- ZrFeAl in Imma: r2SCAN shear modulus 86 GPa, Young's modulus 209 GPa
- Sr2ZnWO6 in P21/c, electrons: r²SCAN with spin–orbit coupling highest power factor over relaxation time (300 K) 16 ×10¹⁰ W/(m K² s), highest power factor over relaxation time (600 K) 22 ×10¹⁰ W/(m K² s), highest power factor over relaxation time (900 K) 21 ×10¹⁰ W/(m K² s)